With DFT-r2SCAN, we obtain for IrNb15S32 (space group P1) a heat of formation of -1.13 eV per atom.
With DFT-r2SCAN, we obtain for Sr2ScRh4Sn3 (space group P-4m2) an interband imaginary permittivity ε″ at 3 eV of 10 and an interband imaginary permittivity ε″ at 5 eV of 4.6.
With r2SCAN+DMFT at 600 K with a fixed double counting, we obtain for VPd5 (space group Cmmm, No. 65) (double counting: fixed, bands: r2scan, kelvin: 600) a magnetic-ion contribution to the states at the poorer edge of the DMFT gap (0 if there is no gap or a wide band sets it) of 0.00 %.
With DFT-r2SCAN, we obtain for Y2P4O13 (space group C2221, No. 20) (remark: signs depend on the cell's orientation) a r63^ion of 0.03 pm/V, a r41^ion of -0.03 pm/V and a r52^ion of -0.02 pm/V.
With DFT-r2SCAN, we obtain for Ca3Ni2Sn7 (space group Cmmm, No. 65) an absorption cross section per unit volume of a small sphere in water from 400 to 700 nm of 15 μm²/μm³ and an absorption cross section per unit volume of a small sphere in water from 700 to 1350 nm of 5.7 μm²/μm³.
Calculations on a dilute Zn impurity in Fe7Al (space group I4/mmm, No. 139) with DFT-r2SCAN (remark: it replaces Al; with a chemical potential of -0.83 eV for the replaced atom) yield a solution energy relative to the elemental solute of 0.04 eV.
With DFT-r2SCAN, we obtain for KO4H4F (space group Pbca, No. 61) a K 3p electron count per atom (filled states) of 6.0, an occupied K 3p band centre relative to the VBM of -10.81 eV, an O 2p electron count per atom (filled states) of 4.5, an occupied O 2p band centre relative to the VBM of -3.45 eV, a H 1s electron count per atom (filled states) of 0.3 and an occupied H 1s band centre relative to the VBM of -6.36 eV.
With r2SCAN+rVV10, we obtain for Sr2ScPaS6 (space group P21/c, No. 14) a mean Bader charge on strontium atoms of 1.57 e, a mean Bader charge on scandium atoms of 1.89 e, a mean Bader charge on protactinium atoms of 2.34 e and a mean Bader charge on sulfur atoms of -1.23 e.
Calculations on rhombohedral LaAlO3 (space group R-3c, No. 167) with r2SCAN0 yield a low-frequency dielectric constant of 24.9. When it is measured, the static permittivity is 24 (rhombohedral perovskite, approximate value).
With DFT-r2SCAN, we obtain for LaSbO4 (space group I41/a, No. 88) an energy above hull (E_hull) of 52 meV/atom, an atomization energy per atom of 5.50 eV per atom, a ρ_calc of 6.25 g/cc and a SOC-corrected formation energy of -2.523 eV per atom.
Calculations on TiPd8Cu2 (space group C2/m, No. 12) with DFT-r2SCAN yield a plasma energy ħω_p of 3.27 eV, an rms electron group velocity at EF of 3.37 ×10⁵ m/s, a product of resistivity and mean free path of 18.7 ×10⁻¹⁶ Ω m², a plasma frequency along the direction where it is lowest of 3.12 eV, an ωp,max of 3.49 eV and a ρλ product along the best axis of 17.3 ×10⁻¹⁶ Ω m².
Calculations on GdB2C2 (space group P4/mbm, No. 127) with DFT-r2SCAN yield a bare intraband plasma frequency ħω_p of 4.55 eV, a minimum unscreened plasma energy over polarizations of 4.35 eV, an energy of the lowest-lying plasmon of 17.51 eV, an absorptance averaged over the solar spectrum in the opaque limit of 53 %, a visible light transmittance of a 10 nm film of 61 % and a spectral width of the hyperbolic regime of 0.00 eV.
Calculations on PdCu3 (space group I4/mmm, No. 139) with DFT-r2SCAN yield a real permittivity ε′ at 633 nm of -10 and an ε2 at 633 nm of 15.
Calculations on Cs3Pb2PaS6 (space group C2/m, No. 12) with r2SCAN+rVV10 shifted to the HSE06 gap yield a photon energy at which the direct absorption coefficient reaches 1 μm⁻¹ of 3.21 eV, a theoretical absorption threshold measured from the band-gap energy of 0.58 eV, a photon energy at which the direct absorption coefficient reaches 10 μm⁻¹ of 3.51 eV, an absorption coefficient at 589 nm from direct transitions of 0.00 per μm and a photovoltaic efficiency limit of a 0.5 μm film from direct optical transitions of 2.7 %.
With DFT-PBEsol, we obtain for MgHg2ZnSeTe3 (space group Cm) a heat of formation of -0.40 eV per atom.
Calculations on C8H5ClIN3 (space group Pna21, No. 33) with r2SCAN+rVV10 yield a size of the Cl NMR quadrupolar coupling CQ of 69.1 MHz and a highest-frequency Cl NQR line of 34.6 MHz.
Calculations on the 119Sn Mössbauer parameters of Zr3SnO8 (space group I-42m, No. 121) with DFT-r2SCAN yield a Sn isomer shift δ (vs. CaSnO3 or SnO2) of 0.33 mm/s, an electric quadrupole splitting at the tin nucleus of -0.76 mm/s, a Vzz(Sn) of 9.12 ×10²¹ V/m² and a Sn-site field-gradient asymmetry parameter of 0.00.
With r2SCAN+rVV10, we obtain for Y6Se2S3 (space group R-3m) (remark: the magnetic order is undecided) a magnetic moment per atom of 0.10 μ_B/atom.
Calculations on Fe5Al8 (space group I-43m) with DFT-HSE06 yield an electronic DOS in a window of about ±0.4 eV centered on the Fermi energy of 0.308 states/eV per atom, a DOS spin polarization near EF of -15.86 % and a maximum local spin moment of 2.629 μB.
With BLYP, we obtain for Mg2Fe3Al (space group R-3m, No. 166) a theoretical energy band gap of 0.00 eV.
Calculations on MnSc2Se2S2 (space group Cm, No. 8) with DFT-r2SCAN yield a B0 of 61 GPa.
With DFT-r2SCAN, we obtain for NdYCrN4 (space group P21/m, No. 11) a hole effective mass along [010] of 0.69 mₑ, an effective hole mass along a direction 7° from the a axis of 3.5 mₑ and a hole effective mass at 7 degrees from the direction perpendicular to the ab plane of 5.3 mₑ.
Calculations on Ta14NbRu (space group Cmmm, No. 65) with DFT-r2SCAN yield a ρλ product along the least favorable axis of 12.4 ×10⁻¹⁶ Ω m².
With r2SCAN+rVV10, we obtain for PdTeCl2 (space group P-1) a mean Bader charge on palladium atoms of 0.16 e, a mean Bader charge on tellurium atoms of 0.79 e and a mean Bader charge on chlorine atoms of -0.47 e.
Calculations on ScSbSe3 (space group P21/m, No. 11) with PET-OMat-S+D3(BJ) (machine-learned potential) yield a volume per atom of 25.6 Å³ per atom.
With DFT-r2SCAN, we obtain for Mg2AlB6 (space group Pbam, No. 55) a B0 of 168 GPa.
With r2SCAN+rVV10, we obtain for C2H10BGa (space group P212121, No. 19) a hole effective mass along c of 15 mₑ, an a-axis hole mass mh,a of 19 mₑ and a hole effective mass along [010] of 31 mₑ.
With HSE06 with spin–orbit coupling, we obtain for holes in the valence band of SrAgAsO4 (space group Cmcm, No. 63) a thermopower S with 1e+18 carriers/cm³ at 300 K of 659 μV/K, a thermopower S with 1e+19 carriers/cm³ at 300 K of 461 μV/K, a thermopower S with 1e+20 carriers/cm³ at 300 K of 268 μV/K and a thermopower S with 1e+21 carriers/cm³ at 300 K of 110 μV/K.
Calculations on K6InSn2 (space group R-3m, No. 166) with DFT-r2SCAN yield an interband imaginary permittivity ε″ at 3 eV of 8.3 and an interband imaginary permittivity ε″ at 5 eV of 2.1.
Calculations on FeRhCu (space group P4/nmm) with DFT-r2SCAN yield a Fe 3d electron count per atom (filled states) of 6.6, an iron 3d band centre (filled states only, Fermi level at zero) of -3.24 eV, a Rh 4d electron count per atom (filled states) of 8.4, a rhodium 4d band centre (filled states only, Fermi level at zero) of -2.78 eV, a Cu 3d electron count per atom (filled states) of 9.7 and a copper 3d band centre (filled states only, Fermi level at zero) of -2.78 eV.
With DFT-r2SCAN, we obtain for Cr3Mn3In2 (space group Amm2, No. 38) a ρ_calc of 6.80 g/cc, an E_hull (compound itself excluded from the hull) of 61 meV/atom, an atomization energy per atom of 3.08 eV per atom and a density of states at the Fermi energy of 0.46 per eV per atom.
Calculations on TaNbNiPd (space group P4mm, No. 99) with DFT-r2SCAN yield a Ta 5d electron count per atom (filled states) of 3.9, a tantalum 5d band centre (filled states only, Fermi level at zero) of -2.82 eV, a Nb 4d electron count per atom (filled states) of 4.2, a niobium 4d band centre (filled states only, Fermi level at zero) of -2.67 eV, a Ni 3d electron count per atom (filled states) of 8.8 and a nickel 3d band centre (filled states only, Fermi level at zero) of -2.23 eV.